DFT results

Crystal & Space group & Method & Result \\
\hline
Ta₃WMn₈ & #1 & r²SCAN & volume of the unit cell (Z = 1) 166.6 Å³; volume per atom 13.88 Å³ \\
ordered YZrGe₀.₅Si₀.₅ & #99 & SOGGA11 & conventional cell volume 143.0 Å³; number of atoms in the cell 6 \\
CsTaMoSe₂S₂ & #25 & r2SCAN+rVV10 & unit cell volume 344.4 Å³; number of formula units Z 2; volume per atom 24.60 Å³ \\
WB₂ (tungsten diboride) & #166 & WC & unit-cell volume (hexagonal axes) 163.6 Å³; number of atoms in the cell 18; volume per atom 9.086 Å³ \\
TiWO₅ & #38 & MACE-MPA-0 (machine-learned potential) & cell volume 190.0 Å³; number of atoms in the cell 14 \\
Li₄CuNI₂ & #71 & LDA & unit cell volume (Z = 2) 299.8 Å³; volume per atom 18.74 Å³ \\
TiSe2 & I41/amd & revTPSS & unit cell volume (12 atoms) 262.7 Å³ \\
CaLaNiAu & Amm2 & r²SCAN & unit cell volume (Z = 2) 194.4 Å³ \\